First-principles data

Within DFT-PBE, Ta₄Ni₄OsB₂ (Cmmm, #65) is found to have a magnetic moment per atom of 0.00 μB per atom.
TlCoMn₂O₆ (P3̄1m, #162) was studied in DFT-r2SCAN, where its magnetic moment per atom equals 0.00 μB per atom.
Within DFT-PBE, U₄ZrC₃ (R3̄m, #166) is found to have a magnetic moment per atom of 0.00 μB per atom.
Within DFT-r2SCAN, Ba₃RhSe₅ (P6₃/mcm, #193) is found to have a magnetic moment per atom of 0.00 μB per atom.
SrTiF6 (Fm-3m) was studied in DFT-r2SCAN, where its magnetic moment per atom equals 0.00 μB per atom.
Within DFT-r2SCAN, Ce₄NiPbSb₃ (Immm, #71) is found to have a magnetic moment per atom of 0.06 μB per atom.
Be₃Te₂IBr (I4̄2d, #122) was studied in DFT-r2SCAN, where its magnetic moment per atom equals 0.00 μB per atom.
Ra₃Mg₂Hg (P4/mmm, #123) was studied in DFT-PBEsol, where its magnetic moment per atom equals 0.00 μB per atom.
Within DFT-r2SCAN, lanthanum trifluoride (P6₃/mmc, #194) is found to have a magnetic moment per atom of 0.00 μB per atom.
CaPd₂AuBi (P4/nmm, #129) was studied in DFT-r2SCAN, where its magnetic moment per atom equals 0.00 μB per atom.
Within r²SCAN+rVV10, K₃AgCl₂ (P3̄m1, #164) is found to have a magnetic moment per atom of 0.00 μB per atom.
YScF₆ (Fm3̄m, #225) was studied in DFT-r2SCAN, where its magnetic moment per atom equals 0.00 μB per atom.
Ag6Ge (P63/m) was studied in r²SCAN+rVV10, where its magnetic moment per atom equals 0.00 μB per atom.
MnPO4·6H2O (Cc) was studied in r²SCAN+U+rVV10 (remark: the magnetic order is undecided), where its magnetic moment per atom equals 0.17 μB per atom.
LaPt₃S₄ (C2/m, #12) was studied in r²SCAN+rVV10, where its magnetic moment per atom equals 0.00 μB per atom.
NaBaH₃ (Pnma, #62) was studied in DFT-r2SCAN, where its magnetic moment per atom equals 0.00 μB per atom.
Within DFT-r2SCAN, Sc₃Zr₃C₂S₄ (R3m, #160) is found to have a magnetic moment per atom of 0.00 μB per atom.
Within r²SCAN+U, potassium dititanate (Fddd, #70) is found to have a magnetic moment per atom of 0.00 μB per atom.
KMg₂Zn₂P₃ (R3̄m, #166) was studied in r²SCAN+rVV10, where its magnetic moment per atom equals 0.00 μB per atom.
nickel rhodite (Imma, #74) was studied in DFT-r2SCAN, where its magnetic moment per atom equals 0.00 μB per atom.
Within r²SCAN+rVV10, Th₂BrCl₇ (P1, #1) is found to have a magnetic moment per atom of 0.00 μB per atom.
Within DFT-r2SCAN, garnet-type Na₃Sc₂V₃O₁₂ is found to have a magnetic moment per atom of 0.00 μB per atom.
Within r²SCAN+rVV10, BaI2 (Pmn21) is found to have a magnetic moment per atom of 0.00 μB per atom.
Cs2SnO3 (Cmcm) was studied in r²SCAN+rVV10, where its magnetic moment per atom equals 0.00 μB per atom.
Within r²SCAN+D4, HCl (P4/nmm) is found to have a magnetic moment per atom of 0.00 μB per atom.
lithium scandium oxide (R3̄m, #166) was studied in r²SCANh, where its magnetic moment per atom equals 0.00 μB per atom.
α-cobalt sulphate was studied in DFT-r2SCAN, where its magnetic moment per atom equals 0.00 μB per atom.
Within r²SCAN+rVV10, LaGaSe₂ (R3̄m, #166) is found to have a magnetic moment per atom of 0.00 μB per atom.
Within r²SCAN+rVV10, Na2Ba2UO2S4 (P-1) is found to have a magnetic moment per atom of 0.00 μB per atom.
YbF2 (Fm-3m) was studied in r²SCAN+rVV10, where its magnetic moment per atom equals 0.00 μB per atom.
KGa₅Sn₈O₁₆ (I4̄, #82) was studied in DFT-r2SCAN, where its magnetic moment per atom equals 0.00 μB per atom.
Within r²SCAN+rVV10, BaCuSeF (P4/nmm, #129) is found to have a magnetic moment per atom of 0.00 μB per atom.